Formula & Space group & Functional & Result \\
\hline
NpO8PoV2 & Imm2 & DFT (r2SCAN) & magnetisation 0.34 T \\
Ni3Cu & Imm2 & DFT (r2SCAN) & magnetisation 0.51 T; spin polarisation at Fermi level -61 % \\
strontium indium plutonium chloride (SrInPuCl6) & P-31c & r2SCAN+rVV10 & magnetisation 0.20 T \\
MgVNi6 intermetallic & P4/mmm & DFT (r2SCAN) & magnetisation 0.076 T; spin polarisation at Fermi level -81 % \\
nickel manganese oxide (Ni2Mn3O8) & C2/m & r2SCAN+U & magnetisation 0.45 T \\
protactinium americium oxide (Pa2Am4O11) & C2 & DFT (r2SCAN) & magnetisation 1.15 T \\
O2S22Sr6V9 & P-1 & DFT (r2SCAN) & magnetisation 0.16 T \\
cerium silver manganese fluoride (CeAgMnF6) & P-31c & r2SCAN+U & magnetisation 0.49 T \\
calcium manganese gallium oxide (Ca2MnGaO5) & Ima2 & DFT (r2SCAN) & magnetisation 0.42 T; spin polarisation at Fermi level 100 % \\
TiNi3Zn2 intermetallic & P-3m1 & DFT (r2SCAN) & magnetisation 0.006 T; spin polarisation at Fermi level -7 % \\
Ba5PdAu intermetallic & C2/c & DFT (r2SCAN) & magnetisation 0.024 T; spin polarisation at Fermi level -1 % \\
cesium plutonium fluoride (CsPuF5) & C2/c & DFT (r2SCAN) & magnetisation 0.25 T \\